Formula & Space group & Case & Method & Remark & Result \\
\hline
InZn₃AgS₅ & No. 1 & - & DFT-r2SCAN & - & single-crystal elastic constant C11 125 GPa; single-crystal elastic constant C12 45.0 GPa; single-crystal elastic constant C13 46.0 GPa; single-crystal elastic constant C22 105 GPa; single-crystal elastic constant C23 55.2 GPa; single-crystal elastic constant C33 107 GPa \\
SiO2 & I4/mcm & - & DFT-r2SCAN & - & electron density-of-states effective mass 0.62 m0; N_c at 300 K 1.2e+19 per cm³; gap to the next-higher conduction band 2.50 eV; hole effective mass 2.7 m0; hole density-of-states effective mass 4.9 m0; valence-band effective DOS at 300 K 2.7e+20 per cm³ \\
CaHfP₂O₈ & No. 12 & - & DFT-r2SCAN & - & distance to the convex hull 35 meV/atom; cohesive energy 6.21 eV per atom; ρ 4.33 g cm⁻³; formation energy per atom including spin-orbit coupling -3.049 eV per atom \\
Ag7Sb9O25 & R3m & - & DFT-r2SCAN & - & average partial charge on silver by Bader partitioning 0.67 e; average partial charge on antimony by Bader partitioning 2.99 e; average partial charge on oxygen by Bader partitioning -1.27 e \\
ZnCuY₂ & No. 123 & - & DFT-r2SCAN & - & EFG V_zz (Zn) -0.28 ×10²¹ V/m²; Zn quadrupolar asymmetry parameter η_Q 0.00; absolute value of eQV_zz/h at the zinc nucleus 0.815 MHz; highest nuclear quadrupole resonance frequency of zinc 0.244 MHz \\
Al(111) deposited on TiAl-ended antiperovskite-structured Ti₃AlN(001) & - & - & r²SCAN+rVV10 & - & equilibrium interfacial distance d_0 2.17 Å \\
SnNa₈Si₆O₁₈ & No. 166 & - & DFT-r2SCAN & - & splitting of the top two valence bands 0.00 eV \\
InCoFeV & No. 216 & - & DFT-r2SCAN & not the ground state; doubtful; without LO-TO splitting & highest phonon wavenumber at q = 0 (without LO–TO splitting) 229 1/cm \\
NiAs-type TiSb & P63/mmc & - & DFT-r2SCAN & - & R at λ = 450 nm 46 %; R at λ = 550 nm 47 %; R at λ = 633 nm 46 %; R at λ = 650 nm 46 % \\
Zn₅Pd₄Rh & No. 123 & (1 0 1) slab, 5.9 Å thick layer & DFT-r2SCAN & - & calculated energy band gap 0.00 eV \\
Ba₂GeAs₂P₂ & No. 24 & temperature: 300 & Boltzmann equation in PET-MAD, on a structure that the potential relaxed and DFT didn't & - & average lattice thermal conductivity at 300 K from the Boltzmann transport equation with a machine-learned potential 1.19 W/mK; maximum directional lattice thermal conductivity κ_lat at T = 300 K (BTE with MLIP force constants) 1.56 W/mK; min. principal κ_L (300 K, BTE, MLIP) 0.91 W/mK; κ_L anisotropy (max/min) at 300 K from the phonon BTE with an ML potential 1.71; directionally averaged lattice thermal conductivity κ_L of the isotopically pure crystal at 300 K from the phonon BTE with an ML potential 1.20 W/mK; relative weight of the Wigner coherence term in κ_lat at 300 K (BTE with an ML interatomic potential) 15.26 % \\
ZnTe₆O₁₃ & No. 148 & - & DFT-r2SCAN & - & single-crystal elastic constant C15 -5.9 GPa \\